Computed values

compound & symmetry & system & functional & 900 K Seebeck coefficient when doped to 1e+18 carriers per cubic centimeter [μV/K] & 900 K Seebeck coefficient when doped to 1e+19 carriers per cubic centimeter [μV/K] & 900 K Seebeck coefficient when doped to 1e+20 carriers per cubic centimeter [μV/K] & 900 K Seebeck coefficient when doped to 1e+21 carriers per cubic centimeter [μV/K] \\
\hline
NaInS$_2$ & No. 166 & conduction-band electrons & r²SCAN with spin–orbit coupling & -634 & -436 & -244 & -93 \\